K4GeSe4 (space group P-43n), Se on Ge's site, site 2a at 0 0 0 by r2SCAN+rVV10 with HSE06 band edges (remark: further charges may be stable) -> zero phonon line (hole capture at charge -1) 2.34 eV, relaxation energy (hole capture at charge -1) 0.99 eV, mean phonon energy (hole capture at charge -1) 15 meV, lower bound on the Huang Rhys factor (hole capture at charge -1) 64.7, classical barrier to nonradiative capture (hole capture at charge -1) 0.46 eV, emission peak if radiative (hole capture at charge -1) 1.35 eV
UEuO3 (space group #62) by r2SCAN+U -> magnetisation 1.32 T
luberoite (Pt5Se4), at 600 K by r²SCAN -> frequency below which heat is carried (50%) 48 cm-1, frequency below which heat is carried (90%) 99 cm-1
orthorhombic Bi2Se3, selenium self-interstitial (Se_i) by r2SCAN+rVV10 with HSE06 band edges (remark: further charges may be stable) -> zero phonon line (hole capture at charge -2) 0.84 eV, relaxation energy (hole capture at charge -2) 0.38 eV, mean phonon energy (hole capture at charge -2) 14 meV, lower bound on the Huang Rhys factor (hole capture at charge -2) 27.4, classical barrier to nonradiative capture (hole capture at charge -2) 0.13 eV, emission peak if radiative (hole capture at charge -2) 0.46 eV
Pd5AgP2 (space group Immm) by r²SCAN -> reflectance (450 nm) 44 %, reflectance (550 nm) 54 %, reflectance (633 nm) 58 %, reflectance (650 nm) 59 %
V2SiC (space group P63/mmc) by r2SCAN with the coupling to phonons -> Sommerfeld coefficient γ in r2SCAN 5.70 mJ/(mol K²)
NbCu3SeS3 (space group #160), (10-11) slab, terminated by a half layer of Cu, with Se beneath, from the bulk band edges by r²SCAN -> surface ionization energy 4.75 eV
NiLa2SiN (space group #11) by r²SCAN -> field gradient Vzz (Ni) -3.20 ×10²¹ V/m², field gradient's asymmetry (Ni) 0.58, quadrupole coupling size (Ni) 12.5 MHz, highest NQR line (Ni) 6.62 MHz, field gradient Vzz (Si) -1.94 ×10²¹ V/m², field gradient's asymmetry (Si) 0.05
ULi2Br6 (space group #12) by r2SCAN+U -> rms displacement at 298 K (Li, a) 0.243 Å, rms displacement at 298 K (Li, b) 0.232 Å, rms displacement at 298 K (Li, c) 0.194 Å, rms displacement at 298 K (U, a) 0.158 Å, rms displacement at 298 K (U, b) 0.127 Å, rms displacement at 298 K (U, c) 0.118 Å
tetragonal Nb3Si (100)/hexagonal Ru (10-11) by r2SCAN+rVV10 -> work of separation 5.03 J/m², shortest distance across 2.36 Å, contact potential -1.33 eV
W2GaAlY2O12 (space group #147) by PET-OMAD-S (machine-learned potential) -> lowest optical phonon at the zone centre (negative if imaginary) 118.9 cm⁻¹
LiN3 (space group #166) by HSE06 -> volume 11.2 Å³/atom
ScH3 (space group R-3c) by r²SCAN -> calculated band gap 1.22 eV
Zn5PtZr6 (space group #71) by r²SCAN -> states at Fermi level with spin-orbit coupling 0.65 per eV per atom, cohesive energy with spin-orbit coupling 4.24 eV/atom
tetragonal ZrO2 (101)/SiC (111)B [F-43m] heterojunction, fit 2 by r2SCAN+rVV10 with HSE06 band edges -> valence offset (film less substrate) -2.11 eV, conduction offset (film less substrate) 1.35 eV [experimental value: the interface of ZrO2 with SiC (4H): conduction band offset 1.6 eV (ZrO2's edge is the higher)]
Na2TaBiO6 (space group R3), +0.8% biaxial strain in the (10-10) plane by r²SCAN -> lowest optical phonon at the zone centre (negative if imaginary) 71.24 cm⁻¹, mean electronic relative permittivity 5.168, long-wavelength refractive index (mean over directions) 2.273
La4Rh2Au5 (space group P2/m) by r²SCAN -> nearest neighbours (Rh–Rh) 2.70 Å, nearest neighbours (Rh–Au) 2.72 Å, nearest neighbours (Au–Au) 2.79 Å, nearest neighbours (La–Rh) 2.88 Å
Ruddlesden-Popper ZrBa2O4 (space group #139), Zr 3d5/2 by HSE06 -> binding energy from the valence band top 177.60 eV
Ti2LiNa3O6 (space group #12) by r²SCAN -> field gradient Vzz (Li) 0.038 ×10²¹ V/m², field gradient's asymmetry (Li) 0.24, quadrupole coupling size (Li) 0.036 MHz, highest NQR line (Li) 0.018 MHz, field gradient Vzz (Ti) 1.24 ×10²¹ V/m², field gradient's asymmetry (Ti) 0.04
CrNa2Br4 (space group #12) by r2SCAN+U+rVV10 -> hole mass (at 29° from c) 4.3 m_e, hole mass (along b) 7.5 m_e, hole mass (at 4° from [101]) 20 m_e
AlGaIn2P4 (space group #8), -3.6% biaxial strain in the (100) plane, other dimensions held by HSE06 -> calculated band gap 1.72 eV [experimental value: unstrained Al0.25Ga0.25In0.5P (alloy, F-43m): band gap 2.25 eV (disordered alloy, at direct-indirect crossover composition)]
GaCuTeSe (space group #9), nitrogen atom occupying a selenium lattice site (NSe), in the growth that favours it most by r2SCAN+rVV10 with HSE06 band edges -> formation energy with Fermi level in mid gap 1.70 eV
stibioclaudetite (SbAsO3) (space group #14), Sb 3d5/2 by HSE06 -> binding energy from the valence band top 525.50 eV
amorphous 30.4Ta2O5–29.6Ga2O3–40TiO2 (mol%) by r2SCAN+rVV10 (remark: a learned potential made the glass) -> density 5.960 g/cm³, Young's modulus 91.698 GPa, mean coordination of the cations 5.161, mean bond length 1.928 Å, formation energy -2.762 eV/atom
La4NiGe2 (space group P21/m) by r²SCAN -> resistivity times mean free path along worst axis 79.7 ×10⁻¹⁶ Ω m²
RuMoGe (space group #216) by r²SCAN -> volume 16.7 Å³/atom
PtZr3O (space group #63) by r²SCAN -> interband ε2 (0.5 eV) 60, interband ε2 (0.75 eV) 33, interband ε2 (1 eV) 35, interband ε2 (1.25 eV) 26, interband ε2 (1.5 eV) 28, interband ε2 (2 eV) 23
YRh2IrC (space group P4/mmm) by r²SCAN -> bulk modulus 223 GPa
RhCu4Ag4 (space group I4/mmm) by r²SCAN -> formation energy 0.15 eV/atom
FeRhAu (space group Cmcm) by r²SCAN -> permittivity at 633 nm (ε1) -5.1, permittivity at 633 nm (ε2) 24
C18H32N4O4 (space group #2) by r2SCAN+rVV10 -> elastic constant (C44) 7.5 GPa, elastic constant (C55) 6.3 GPa, elastic constant (C66) 10.3 GPa, elastic constant (C14) -3.9 GPa, elastic constant (C15) -2.1 GPa, elastic constant (C16) 2.7 GPa
fcc Au (111)/hexagonal WS2 (0001) by r2SCAN+rVV10 (remark: this method failed a lab check: work of separation) -> work of separation 0.57 J/m²